{"formula": "orthorhombic Na2SeO4", "sg": "Fddd, no. 70", "xc": "r2SCAN", "phonon entropy at 50 K [J/(mol K)]": 14.7, "phonon entropy at 100 K [J/(mol K)]": 50.4, "phonon entropy at 200 K [J/(mol K)]": 114.8, "phonon entropy at 298 K [J/(mol K)]": 164.5, "phonon entropy at 600 K [J/(mol K)]": 268.8, "phonon entropy at 1000 K [J/(mol K)]": 353.5}
{"formula": "tetragonal Ca4MgSn3", "sg": "I4/mcm, no. 140", "xc": "r2SCAN", "energy above the convex hull [meV per atom]": 13, "cohesive energy [eV atom⁻¹]": 3.18, "DOS(E_F) [per eV per atom]": 0.84, "unrenormalized Sommerfeld coefficient γ_0 [mJ/(mol K²)]": 15.84, "D_calc [g/cm³]": 3.93, "SOC-corrected formation energy [eV atom⁻¹]": -0.710}
{"formula": "cubic Mn3Ni", "sg": "Fm-3m, no. 225", "xc": "r2SCAN", "energy above the convex hull [meV per atom]": 28, "cohesive energy [eV atom⁻¹]": 3.70, "DOS(E_F) [per eV per atom]": 0.69, "unrenormalized Sommerfeld coefficient γ_0 [mJ/(mol K²)]": 6.48, "D_calc [g/cm³]": 6.99}
{"formula": "monoclinic ScSnSbS5", "sg": "P2_1/m, no. 11", "xc": "PET-MAD, harmonic, at constant volume, on a structure that the potential relaxed and DFT didn't", "harmonic phonon heat capacity at 298 K calculated with a machine-learned potential [J/(mol K)]": 182.4}
{"formula": "cubic Ir3Sn7", "sg": "Im-3m, no. 229", "xc": "r2SCAN", "heat capacity C_v at 50 K [J/(mol K)]": 97, "heat capacity C_v at 100 K [J/(mol K)]": 186, "heat capacity C_v at 200 K [J/(mol K)]": 231, "heat capacity C_v at 298 K [J/(mol K)]": 241, "heat capacity C_v at 600 K [J/(mol K)]": 247, "heat capacity C_v at 1000 K [J/(mol K)]": 249}
{"formula": "orthorhombic ScPdGa", "sg": "Pnma, no. 62", "xc": "r2SCAN", "heat capacity C_v at 50 K [J/(mol K)]": 24.0, "heat capacity C_v at 100 K [J/(mol K)]": 50.4, "heat capacity C_v at 200 K [J/(mol K)]": 66.9, "heat capacity C_v at 298 K [J/(mol K)]": 71.1, "heat capacity C_v at 600 K [J/(mol K)]": 73.8, "heat capacity C_v at 1000 K [J/(mol K)]": 74.4}
{"formula": "tetragonal ZrPd7", "sg": "I4/mmm, no. 139", "xc": "r2SCAN", "energy above the convex hull [meV per atom]": 12, "cohesive energy [eV atom⁻¹]": 4.77, "DOS(E_F) [per eV per atom]": 0.70, "unrenormalized Sommerfeld coefficient γ_0 [mJ/(mol K²)]": 13.12, "D_calc [g/cm³]": 11.2}
{"formula": "rhombohedral Ca2Co3Au", "sg": "R-3m, no. 166", "xc": "PBEsol+DMFT", "electronic specific heat coefficient [mJ/(mol K²)]": 101.70}